Compound	Space group	Theory	Remark	Result
In5As3Se3	Pmm2	r²SCAN+rVV10	-	cell volume (11 atoms) 319.3 Å³; volume per atom 29.03 Å³
NaRhSe2	P-3m1	r²SCAN+rVV10	-	cell volume 80.36 Å³; number of formula units Z 1
ZnCrF6	R-3	DFT-r2SCAN	-	cell volume (hexagonal axes, 24 atoms) 286.8 Å³
CaMg2Al2	I4/mmm	DFT-r2SCAN	-	cell volume 241.1 Å³; number of formula units Z 2
MgTi	Cmme	EAM (force field)	doubtful: it relaxed to a cell whose proportions differ from the given one's by over 8%	cell volume 160.9 Å³; number of atoms in the cell 8; volume per atom 20.12 Å³
PbCdSe2	R-3m	DFT-PBE	-	cell volume (hexagonal axes, Z = 6) 639.4 Å³
Zr3Te2	I4/mmm	r²SCAN+D3(BJ)-ATM	-	cell volume (10 atoms) 257.1 Å³; volume per atom 25.71 Å³
Cs2PtS2	Immm	DFT-HSE06	-	cell volume 292.9 Å³; number of atoms in the cell 10